Computed values

Ag₃Ga(PO₄)₂ in C2/m | r²SCAN | energy above the convex hull 14 meV per atom | cohesive energy of the solid 4.61 eV per atom | crystallographic density D_x 5.86 g/cc
GdFe₃(BO₃)₄ in P3₁21 | r²SCAN+U | energy above the convex hull 9 meV per atom | crystallographic density D_x 4.64 g/cc
Al2S3 in Cc | r²SCAN | energy above the convex hull 7 meV per atom | cohesive energy of the solid 4.45 eV per atom | crystallographic density D_x 2.29 g/cc [experimental value: Al2S3 (P61): cohesive energy = 4.59 eV per atom (heats of formation); Al2S3 (wurtzite, P63mc): density = 2.55 g/cm³]
ordered BaZr₀.₅Ti₀.₅N₂ in P4mm | r²SCAN | energy above the convex hull 8 meV per atom | cohesive energy of the solid 5.72 eV per atom | crystallographic density D_x 5.70 g/cc
RbMnTiS₃ in P1̄ | r²SCAN | energy above the convex hull 56 meV per atom | cohesive energy of the solid 4.35 eV per atom | crystallographic density D_x 3.47 g/cc
K₂Se₃ in Cmc2₁ | r²SCAN+rVV10 | energy above the convex hull 0.0 meV per atom | cohesive energy of the solid 2.95 eV per atom | crystallographic density D_x 3.51 g/cc [experimental value: density = 3.31 g/cm³ (directly measured, not X-ray density)]
K₄NaCuAs₂ in P6₃/mmc | r²SCAN+rVV10 | energy above the convex hull 63 meV per atom | cohesive energy of the solid 2.30 eV per atom | crystallographic density D_x 2.60 g/cc
Fr₂AgI₅ in Fmmm | r²SCAN+rVV10 | energy above the convex hull 41 meV per atom | crystallographic density D_x 5.21 g/cc | heat of formation with spin-orbit effects included -0.921 eV per atom
Rb₃AgO₃ in P1̄ | r²SCAN | energy above the convex hull 0.0 meV per atom | cohesive energy of the solid 2.96 eV per atom | crystallographic density D_x 4.72 g/cc
Rb2CuAuS2 in C2/m | r²SCAN+rVV10 | energy above the convex hull 15 meV per atom | cohesive energy of the solid 3.47 eV per atom | crystallographic density D_x 4.48 g/cc | heat of formation with spin-orbit effects included -0.837 eV per atom
TlAgCo₂Cl₆ in C2/c | r²SCAN+U+rVV10 | energy above the convex hull 45 meV per atom | crystallographic density D_x 4.23 g/cc | heat of formation with spin-orbit effects included -0.935 eV per atom
In₂NpCl₄F₂ in C2/m | r²SCAN+rVV10 | energy above the convex hull 157 meV per atom | cohesive energy of the solid 4.05 eV per atom | crystallographic density D_x 4.75 g/cc | heat of formation with spin-orbit effects included -2.132 eV per atom
Fr₂NaMoCl₆ in Fm3̄m | r²SCAN+U+rVV10 | energy above the convex hull 0.0 meV per atom | crystallographic density D_x 4.53 g/cc | heat of formation with spin-orbit effects included -1.926 eV per atom
CsRbMgF₄ in I4mm | r²SCAN | energy above the convex hull 9 meV per atom | cohesive energy of the solid 4.30 eV per atom | crystallographic density D_x 4.34 g/cc
Cs₂AcPuO₆ in Fm3̄m | r²SCAN | energy above the convex hull 0.0 meV per atom | cohesive energy of the solid 5.18 eV per atom | crystallographic density D_x 7.44 g/cc | heat of formation with spin-orbit effects included -2.727 eV per atom
TbTmGeI₂ in P3m1 | r²SCAN+rVV10 (remark: 4f levels left out) | energy above the convex hull 3 meV per atom | crystallographic density D_x 6.81 g/cc | heat of formation with spin-orbit effects included -1.408 eV per atom
Mg(BF4)F in C2/c | r²SCAN | energy above the convex hull 16 meV per atom | cohesive energy of the solid 5.15 eV per atom | crystallographic density D_x 2.66 g/cc
Rb₂LaScSe₄ in P2/m | r²SCAN+rVV10 | energy above the convex hull 37 meV per atom | cohesive energy of the solid 4.55 eV per atom | crystallographic density D_x 4.57 g/cc
K₂AgCaCl₅ in Cmc2₁ | r²SCAN+rVV10 | energy above the convex hull 11 meV per atom | cohesive energy of the solid 3.64 eV per atom | crystallographic density D_x 2.83 g/cc
Cs₂U(BO₃)₂ in R3̄m | r²SCAN+U | energy above the convex hull 17 meV per atom | crystallographic density D_x 5.54 g/cc
C₂H₅N₉Te in P2₁/c | r²SCAN+rVV10 | energy above the convex hull 520 meV per atom | cohesive energy of the solid 3.94 eV per atom | crystallographic density D_x 2.32 g/cc | heat of formation with spin-orbit effects included 0.346 eV per atom
P₂TeO₇ in P1̄ | r²SCAN | energy above the convex hull 0.0 meV per atom | cohesive energy of the solid 4.80 eV per atom | crystallographic density D_x 3.69 g/cc | heat of formation with spin-orbit effects included -1.902 eV per atom [experimental value: P2TeO7 (phase not stated): formation enthalpy = -1925.9 kJ/mol (298 K)]
Pb₂Pa₂Se₇ in Imm2 | r²SCAN+rVV10 | energy above the convex hull 29 meV per atom | cohesive energy of the solid 4.70 eV per atom | crystallographic density D_x 8.37 g/cc | heat of formation with spin-orbit effects included -1.141 eV per atom
NaCu₄O(PO₄)₂Cl in P2₁/c | r²SCAN+U | energy above the convex hull 0.0 meV per atom | crystallographic density D_x 4.10 g/cc